Computed values

PRhTa (No. 189) by PBEsol+DMFT → electronic heat capacity coefficient γ 2.760 mJ/(mol K²)
RhTe4Zr2 (No. 12) by r2SCAN+rVV10 → energy above hull 65 meV/atom, cohesive energy 4.86 eV/atom, states at Fermi level 0.59 per eV per atom, unenhanced Sommerfeld coefficient 9.80 mJ/(mol K²), density 7.53 g/cm³, formation energy with spin-orbit coupling -0.876 eV/atom
Fe2Co5 (R-3m), on the lattice of Ru2Co5 by PBEsol+DMFT → electronic heat capacity coefficient γ 161.28 mJ/(mol K²)
AsBaOZn (No. 164) by r2SCAN → energy above hull 94 meV/atom, cohesive energy 3.82 eV/atom, states at Fermi level 0.018 per eV per atom, unenhanced Sommerfeld coefficient 0.16 mJ/(mol K²), density 5.59 g/cm³